DFT results

formula & space group & functional & result \\
\hline
TlInVBr6 & P-31c & r2SCAN+U+rVV10 & hole mass (in the ab plane) 16 m_e; hole mass (along c) 16 m_e \\
MgMnGeO4 & Pnma & r2SCAN+U & hole mass (along b) 12 m_e; hole mass (along c) 28 m_e \\
Na2MgCdF6 & P21/c & r²SCAN & hole mass (along b) 11 m_e; hole mass (at 10° from the normal to the ab plane) 13 m_e; hole mass (at 10° from a) 49 m_e \\
BaSrMgAsP & Cmc21 & r2SCAN+rVV10 & hole mass (along a) 0.58 m_e; hole mass (along c) 1.2 m_e; hole mass (along b) 1.3 m_e \\
C14H10CuN4O6S2 & P-1 & r2SCAN+rVV10 & hole mass (along a) 2.2 m_e \\
Sr2ZrSnO6 & P21/c & r²SCAN & hole mass (at 10° from the normal to the ab plane) 3.1 m_e; hole mass (along b) 3.2 m_e; hole mass (at 10° from a) 3.2 m_e \\
C9H13NO10 & P-1 & r2SCAN+rVV10 & hole mass (at 5° from [1−10]) 42 m_e \\
FrHS2O6F2 & C2/c & r²SCAN & hole mass (along c) 6.3 m_e; hole mass (normal to the bc plane) 15 m_e \\
Sr3HgPtO6 & R-3c & r²SCAN & hole mass (in the ab plane) 3.5 m_e; hole mass (along c) 0.97 m_e \\
RbBiNiBr6 & P312 & r2SCAN+U+rVV10 & hole mass (in the ab plane) 7.5 m_e; hole mass (along c) 21 m_e \\
zinc triflate & R-3 & r2SCAN+rVV10 & hole mass (in the ab plane) 2.0 m_e \\
YBO3 & R-3c & r²SCAN & hole mass (in the ab plane) 1.8 m_e; hole mass (along c) 3.2 m_e \\
MgHgSe2 & P-4m2 & r2SCAN+rVV10 & hole mass (in the ab plane) 0.77 m_e; hole mass (along c) 1.1 m_e \\
RbKCrO3 & P-1 & r2SCAN+U & hole mass (at 6° from a) 5.7 m_e; hole mass (at 14° from the normal to the ac plane) 20 m_e; hole mass (at 17° from c) 44 m_e \\
ZnGe2VO6 & P21/c & r2SCAN+U & hole mass (along b) 37 m_e; hole mass (at 3° from the normal to the ab plane) 48 m_e \\
K3PaGe2Se6 & C2/m & r2SCAN+rVV10 & hole mass (along a) 0.72 m_e; hole mass (along b) 0.75 m_e \\
NiAl2O4 & P4122 & r2SCAN+U & hole mass (in the ab plane) 14 m_e; hole mass (along c) 5.5 m_e \\
KSrB5O9 & P21/c & r²SCAN & hole mass (at 4° from c) 4.2 m_e; hole mass (along b) 7.2 m_e; hole mass (at 4° from the normal to the bc plane) 16 m_e \\
Li3BaSr2BiSb2 & Amm2 & r2SCAN+rVV10 & hole mass (along a) 0.19 m_e; hole mass (along b) 0.66 m_e; hole mass (along c) 0.71 m_e \\
LiTl2MnF6 & I4/mmm & r2SCAN+U & hole mass (in the ab plane) 5.0 m_e; hole mass (along c) 1.9 m_e \\
C8H14NO7V & P-1 & r2SCAN+rVV10 & hole mass (at 12° from [01−1]) 20 m_e \\
CsErP4O12 & P21/c & r²SCAN & hole mass (at 4° from a) 17 m_e; hole mass (along b) 42 m_e; hole mass (at 4° from the normal to the ab plane) 46 m_e \\
calcium peroxide & I4/mmm & r²SCAN & hole mass (in the ab plane) 2.6 m_e; hole mass (along c) 1.7 m_e \\
alpha-Ce(SO4)2·4H2O & - & r2SCAN+rVV10 & hole mass (along c) 7.4 m_e; hole mass (along a) 12 m_e; hole mass (along b) 21 m_e \\